Calculated properties

crystal & space group & method & result \\
\hline
FeSi-type ReSi & - & BEEF-vdW & unit-cell volume (8 atoms) 110.2 Å³; volume per atom 13.77 Å³ \\
monoclinic V3SbS6 & Cm, No. 8 & r²SCAN & unit cell volume 378.8 Å³; number of atoms in the cell 20 \\
rhombohedral CdHg3Te4 & R3m, No. 160 & r²SCAN & cell volume V (hexagonal axes) 851.0 Å³; number of formula units Z 3; volume per atom 35.46 Å³ \\
Y2Ga2Se & C2/m & HISS & cell volume V 222.2 Å³; number of atoms in the cell 10 \\
cubic CdRh2In & Fm-3m, No. 225 & HSE & volume of the unit cell 259.6 Å³; number of formula units Z 4; volume per atom 16.23 Å³ \\
monoclinic ZrHfSe2Te2 & P2/m, No. 10 & vdW-DF3-opt2 & cell volume V 166.6 Å³; number of formula units Z 1; volume per atom 27.77 Å³ \\
cubic BaNiSi & P213, No. 198 & r²SCAN & cell volume 270.6 Å³; number of atoms in the cell 12; volume per atom 22.55 Å³ \\
tetragonal MgCuP & P4/nmm, No. 129 & GGA-PBEsol & unit-cell volume 88.73 Å³; number of atoms in the cell 6 \\
triclinic CaFeMoSb2(PO4)6 & P1, No. 1 & r²SCAN+U & unit cell volume (Z = 1) 460.2 Å³ \\
orthorhombic ScB3N4 & Pmm2, No. 25 & PBE+D3(BJ) & volume of the unit cell 84.98 Å³; number of formula units Z 1 \\
monoclinic ScTaO4 & C2/c, No. 15 & HSE & unit-cell volume 264.0 Å³; number of formula units Z 4; volume per atom 11.00 Å³ \\
γ-Sn3N4 & - & optB88-vdW & unit cell volume (Z = 8) 763.3 Å³ \\
DyErO2Br2 & P4mm & r²SCAN+rVV10 & unit cell volume (6 atoms) 118.6 Å³ \\
monoclinic Zr6CN5 & C2/m, No. 12 & GGA-PBE & conventional cell volume 295.8 Å³; number of atoms in the cell 24; volume per atom 12.33 Å³ \\
orthorhombic La3Mg2Ga9 & Immm, No. 71 & GGA-PBEsol & volume of the unit cell (Z = 2) 572.0 Å³; volume per atom 20.43 Å³ \\
monoclinic LiRhSi2O6 & C2/c, No. 15 & r²SCAN & unit cell volume 417.2 Å³; number of atoms in the cell 40; volume per atom 10.43 Å³ \\
cubic Pd7Hg & Fm-3m, No. 225 & WC & conventional cell volume 488.5 Å³; number of formula units Z 4 \\
trigonal HfSn2Te6 & P-3m1, No. 164 & vdW-DF3-opt2 & conventional cell volume 282.2 Å³; number of atoms in the cell 9 \\
fcc Pd & - & revPBE & volume of the unit cell (4 atoms) 62.59 Å³ \\
trigonal Pt2Al3 & P-3m1, No. 164 & r²SCAN & volume of the unit cell (5 atoms) 79.61 Å³ \\
LuZr2NiPt2Sn2Bi & C2221 & r²SCAN & conventional cell volume (Z = 4) 777.6 Å³; volume per atom 21.60 Å³ \\
tetragonal Zr2Ga & I4/mmm, No. 139 & N12 & unit cell volume (Z = 2) 117.4 Å³ \\
monoclinic NaAgO2 & C2/c, No. 15 & HSE & cell volume (16 atoms) 245.2 Å³ \\
rhombohedral ordered Al0.5In0.5P0.5As0.5 & R3m, No. 160 & GFN1-xTB (tight binding) & unit cell volume (hexagonal axes, 12 atoms) 284.0 Å³ \\